{"formula": "C7H10AgClN2O4", "sg": "No. 2", "xc": "r2SCAN+rVV10", "volume [Å³/atom]": 9.5}
{"formula": "CsTl2UCl6", "sg": "R3", "xc": "HSE", "calculated band gap [eV]": 2.85}
{"formula": "Na2LiI3", "sg": "No. 71", "xc": "r2SCAN+SOC", "valence spin splitting [meV]": 0.00, "valence spin splitting coefficient α [eV Å]": 0.00, "conduction spin splitting [meV]": 0.00, "conduction spin splitting coefficient α [eV Å]": 0.00}
{"formula": "Ag2CdGeTe4", "sg": "No. 82", "xc": "r²SCAN", "mean electron effective mass [m_e]": 0.05}
{"formula": "Ba3NpZr2O9", "sg": "No. 164", "xc": "r2SCAN+U", "calculated least direct gap [eV]": 2.47, "calculated band gap with spin-orbit coupling [eV]": 2.22}
{"formula": "Cu2Zn3Se5", "sg": "No. 160", "xc": "r²SCAN", "contrast of the reflectance between polarisations at 633 nm [points]": 5, "mean ε2 of the transitions between bands from 800 to 2500 nm": 10.2, "mean absorption of a small sphere in water from 700 to 1350 nm [μm² per μm³]": 23.9, "mean absorption of a small sphere in water from 400 to 700 nm [μm² per μm³]": 7.2}
{"formula": "Sr2TeF2", "sg": "No. 139", "case": "S_F defect", "xc": "r2SCAN with HSE06 band edges", "remark": "further charges may be stable", "unpaired electrons (charge 0)": 1, "unpaired electrons (charge -1)": 0.00}
{"formula": "distorted-rutile niobium dioxide", "sg": "No. 88", "case": "at 300 K", "xc": "r²SCAN", "median free path (heat carriers) [nm]": 26, "median speed (heat carriers) [km/s]": 3.6, "median lifetime (heat carriers) [ps]": 7.3}